DFT results

formula & symmetry & method & coherence length ξ of the defect-free superconductor calculated with the r2SCAN functional [nm] & clean-limit London penetration depth (r2SCAN) [nm] & twice the first moment of the Eliashberg function α²F(ω) in r2SCAN [meV²] & logarithmic average phonon frequency ω$_{log}$ in r2SCAN [meV] \\
\hline
La$_{3}$HgO$_{2}$ & Immm & DFT (r2SCAN) & 409 & 72 & 153 & 9.9 \\